- ZnCu$_2$GeTe$_2$S$_2$ in No. 42: r2SCAN+rVV10 unit cell volume 713.9 Å³, number of formula units Z 4
- Cu$_2$BaSe$_2$ in No. 141: PET-OMat-S (machine-learned potential) volume of the conventional unit cell (20 atoms) 572.6 Å³, volume per atom 28.63 Å³
- CdMgSe$_2$ in No. 156: PET-MAD-S 1.6 (machine-learned potential) unit cell volume 110.2 Å³, number of formula units Z 1, volume per atom 27.55 Å³
- Rb2Pt(IO3)6 in R-3: r²SCAN conventional cell volume (hexagonal axes) 1301 Å³, number of atoms in the cell 81
- FeSi$_3$ in No. 11: r²SCAN unit-cell volume (8 atoms) 109.0 Å³, volume per atom 13.62 Å³
- TaW$_3$B$_4$ in No. 38: GGA-PBEsol unit-cell volume (Z = 2) 167.6 Å³, volume per atom 10.47 Å³
- Al$_5$In$_3$N$_8$ in No. 156: r²SCAN unit cell volume 196.4 Å³, number of formula units Z 1, volume per atom 12.27 Å³
- Pb$_2$AgCa in No. 129: GGA-PBEsol cell volume (8 atoms) 205.5 Å³
- PdNiK$_4$As$_4$ in No. 12: GGA-PBEsol conventional cell volume 532.7 Å³, number of atoms in the cell 20
- SrPt2GaSi in P4/nmm: r²SCAN volume of the unit cell (10 atoms) 189.9 Å³
- Rb$_3$CsAs$_4$H$_4$ in No. 1: GGA-PBEsol (remark: doubtful: it relaxed to a cell whose proportions differ from the given one's by over 8%) cell volume V 306.6 Å³, number of formula units Z 1, volume per atom 25.55 Å³
- Rh$_3$Au in No. 187: PET-OMat-S (machine-learned potential) unit-cell volume (4 atoms) 60.47 Å³
- BiAsAl$_2$O$_6$ in No. 6: GGA-PBE conventional cell volume 116.7 Å³, number of atoms in the cell 10
- BeZr$_4$B$_7$ in No. 35: r²SCAN conventional cell volume (24 atoms) 254.4 Å³
- Ca$_2$TeSe in No. 123: r2SCAN+rVV10 volume of the unit cell 116.0 Å³, number of formula units Z 1
- BiPt$_3$IrHfSc$_3$Sb$_3$ in No. 160: r²SCAN cell volume V (hexagonal axes) 776.9 Å³, number of atoms in the cell 36, volume per atom 21.58 Å³